Computed values

compound	space group	functional	result
ordered Hf$_{0.5}$Zr$_{0.5}$O$_{2}$	No. 14	r²SCAN	density ρ 8.27 g/cm³; decomposition energy (negative if stable) 15 meV atom⁻¹; cohesive energy 7.66 eV per atom
ordered InSb$_{0.75}$P$_{0.25}$	No. 215	PBEsol	longitudinal wave velocity of the polycrystalline aggregate 3.717 km s⁻¹; S-wave velocity of the polycrystalline material 1.982 km s⁻¹; θ$_{D}$ from elastic constants 207.2 K